First-principles data

compound, space group, system, method, remark, result
tetragonal BaPtIrGe2, I-4m2, "neutral barium-site vacancy, 25-atom supercell", r2SCAN, -, average outward breathing displacement of the defect's nearest neighbours -0.027 Å; largest displacement of a host atom 0.149 Å
orthorhombic SrGaZr2N4, Cmcm, -, r2SCAN, -, ΔEf -1.37 eV atom⁻¹
cubic ScAl3(111) deposited on cubic LiGa(111), -, -, r2SCAN+rVV10, -, work of separation 1.17 J/m2; minimum atom–atom distance between film and substrate 2.49 Å; contact potential difference V_CPD 1.25 eV
beta-TiCu4, -, "(100) surface, 8.9 Å thick film", vdW-DF3-opt1, -, density of states N(E) averaged over approximately EF ± 0.4 eV 0.595 states/eV per atom
orthorhombic CsPbBr3, Pnma, -, optB86b-vdW, doubtful: it includes the strain energy of another functional's geometry, ΔEf -1.59 eV atom⁻¹
cubic ZrTiW4, F-43m, -, r2SCAN, -, G 93.7 GPa; tensile modulus 247 GPa; Poisson's coefficient ν 0.32; D_calc 13.5 g cm⁻³; B 224 GPa; universal anisotropy index (5G_V/GR + KV/KR − 6) 0.12
Pm-3m TbHg(100) on Pm-3m PbTiO3(100), -, -, r2SCAN+rVV10 with HSE06 band edges, this method failed a lab check: a barrier's change between two metals on one substrate; 4f levels left out, n-type SBH -0.0724 eV; p-type SBH 2.78 eV
monoclinic Cs2BeI5, Cm, -, r2SCAN+rVV10, -, I-5p N(EF) per eV per I atom 0.11
tetragonal Nb5Sb4, I4/m, -, r2SCAN, -, Tc (μ* = 0.10) 0.39 K; Tc (μ* = 0.16) 0.00 K
Hf3N, P6322, -, PBEsol with spin–orbit coupling, -, Drude plasma frequency 2.1 eV; RMS Fermi speed 0.31 ×10⁶ m/s; N(EF) for both spins 0.28 per eV per atom; λ 0.19; electron-phonon coupling parameter for transport 0.23; λtr-weighted median phonon energy 15 meV
hexagonal V3N, P6_322, -, HSE06, -, density of states N(E) averaged over approximately EF ± 0.2 eV 0.656 states/eV per atom
tetragonal lanthanum copper oxyselenide, P4/nmm, "(001) surface, outermost layer a half-occupied layer of Cu, subsurface Se", r2SCAN, -, γ_surf 0.73 J/m2
monoclinic Ba3H2As4O14, C2/c, -, r2SCAN, -, electron effective mass along a direction 4° from [101] 0.50 m_e; conduction-band effective mass along b 0.53 m_e; electron effective mass along a direction 6° from [10−1] 0.55 m_e
tetragonal FePt6Zn, P4/mmm, -, r2SCAN with spin–orbit coupling, -, magnetic anisotropy constant K 1.29 MJ/m³; magnetocrystalline anisotropy energy 0.94 meV per magnetic atom; magnetocrystalline anisotropy field μ₀H_A 6.9 T; magnetic hardness parameter √(K/(μ₀M_s²)) 2.70; theoretical maximum energy product 44 kJ/m³; net spin magnetization 0.47 T
NiMnTi2O6, R3, -, r2SCAN+U, -, average on-site IFC (Ni) 171 N/m; average on-site IFC (Mn) 149 N/m; average on-site IFC (Ti) 370 N/m; average on-site IFC (O) 205 N/m
alpha′-Ag3In, Pm-3m, (111) surface, RPBE, relaxed again to a volume 8% larger than its try's, energy of hydrogen adsorption with the revised Perdew–Burke–Ernzerhof (RPBE) functional 0.30 eV
orthorhombic CoSc2IrO8, Cmmm, -, r2SCAN+U, -, Co-3d N(EF) per eV per Co atom 0.080; Sc-3d N(EF) per eV per Sc atom 0.056; Ir-5d N(EF) per eV per Ir atom 0.95; O-2p N(EF) per eV per O atom 0.24
NiSb2O6, P42/mnm, at 300 K, r2SCAN+U, -, ω at 50% κph accumulation (100 nm grains) 120 1/cm; ω at 90% κph accumulation (100 nm grains) 257 1/cm
tetragonal GaB2As2Sb, I-4m2, -, PET-OMAD-S (machine-learned potential), without LO-TO splitting, highest-frequency Γ mode without LO–TO splitting 613 1/cm
ferroelectric orthorhombic zirconia, -, lithium in an interstitial position, HSE06, further charges may be stable, free-to-bound emission linewidth at room temperature (hole capture in charge state 0) 0.66 eV
monoclinic KNaBi2Cl8, P2/m, -, r2SCAN+rVV10, -, effective mass of holes in a direction inclined at 19° to [101] 0.71 m_e; effective mass of holes in a direction inclined at 20° to [10−1] 3.2 m_e; hole mass along the b-axis 6.3 m_e
CdZn3Se4, R3m, +1.2% biaxial strain in the (11-20) plane, r2SCAN+D3(BJ), -, volume 24.1 A^3/atom
cubic HfZrMoZn, F-43m, "neutral hafnium-site vacancy, 32-atom supercell, elemental reference states", HSE06, doubtful: it includes the strain energy of another functional's geometry, formation energy E_f 3.74 eV
trigonal RbMnRuCl6, P312, -, r2SCAN with spin–orbit coupling, -, manganese orbital moment m_orb for the [0.43 0 1] spin direction 0.003 Bohr magnetons; ruthenium orbital moment m_orb for the [0.43 0 1] spin direction 0.115 Bohr magnetons; chlorine orbital moment m_orb for the [0.43 0 1] spin direction -0.003 Bohr magnetons; orbital magnetic moment of manganese with spins along [120] 0.003 Bohr magnetons; orbital magnetic moment of ruthenium with spins along [120] 0.119 Bohr magnetons; orbital magnetic moment of chlorine with spins along [120] -0.002 Bohr magnetons
amorphous Ta0.71Ba0.29O2.065, -, -, r2SCAN with HSE06's shift, a learned potential made the glass, calculated band gap energy by the Tauc method 4.858 eV; real part of the refractive index at 633 nm 1.990
Y3RhPt2Zn2In, Amm2, -, r2SCAN, -, principal EFG component Vzz at the Rh site -5.13 ×10²¹ V/m²; principal EFG component Vzz at the Zn site 1.79 ×10²¹ V/m²; asymmetry parameter of the electric field gradient at Zn 0.60; Zn NQCC (absolute value) 5.29 MHz; highest nuclear quadrupole resonance frequency of zinc 1.50 MHz
monoclinic Na3GaSe3, P2_1/c, -, r2SCAN+rVV10, -, ΔEf -1.14 eV atom⁻¹
monoclinic ScInAl2N4, C2/m, "lead substituting for aluminum, 1 out of 8", SCAN+rVV10, -, total magnetization of the cell 0.999 Bohr magnetons; highest spin moment of any atom 0.258 Bohr magnetons
ZrRuRhGa, F-43m, "(110) surface, 6.6 Å film", rev-vdW-DF2, doubtful: it includes the strain energy of another functional's geometry, γ_surf 2.20 J/m2
tetragonal MgBeSi2P4, I-4, -, GLLB-SC, -, hole conductivity effective mass (directional harmonic mean) 0.407 m_e
tetragonal Hf2Ir, P4/mmm, -, r2SCAN, -, ΔEf -0.66 eV atom⁻¹
Cd4SSe3, R3m, +1% biaxial strain in the (0001) plane, PBEsol, -, volume 27.5 A^3/atom